First-principles data

G0W0 from r2SCAN+U run on CuPdO2 (copper palladium oxide) (P2/m), start: r²SCAN+U finished: CBM exchange splitting (G0W0, r²SCAN+U starting point) = 0.00 eV, exchange splitting of the valence band maximum from G₀W₀ on top of r²SCAN+U = 0.00 eV